DFT-HSE06 predicts that a vacancy on the lutetium sublattice in GaLu<sub>5</sub>S<sub>9</sub> (P-1, no. 2) (Wyck. 2i, x/a = 0.25, y/b = 0.49, z/c = 0.01) (remark: further charges may be stable) has a transition level above valence band (+1/-3) of 1.12 eV and a transition level below conduction band (+1/-3) of 1.64 eV.
MS1 gives BaSr2ZrAl2O9 (P-3m1) (-0.5% biaxial strain in the (0001) plane) a density of states within about 0.4 eV of the Fermi level of 0.598 states/eV per atom.